Calculated properties

[r²SCAN+rVV10] C16H17BrClNO2 [P-1]: N 2p PDOS per atom integrated over occupied states = 3.2, occupied N 2p band center relative to the valence band maximum = -4.40 eV, Br 4p PDOS per atom integrated over occupied states = 5.0, occupied Br 4p band center relative to the valence band maximum = -2.12 eV, Cl 3p PDOS per atom integrated over occupied states = 5.1, occupied Cl 3p band center relative to the valence band maximum = -2.28 eV
[r²SCAN+U+rVV10] Cr3NaRb4Br12 [Im-3m, no. 229]: Rb 4p PDOS per atom integrated over occupied states = 6.0, normalized first moment of the occupied Rb 4p projected density of states about EF = -10.73 eV, Cr 3d PDOS per atom integrated over occupied states = 4.6, normalized first moment of the occupied Cr 3d projected density of states about EF = -2.68 eV, Br 4p PDOS per atom integrated over occupied states = 5.6, normalized first moment of the occupied Br 4p projected density of states about EF = -2.94 eV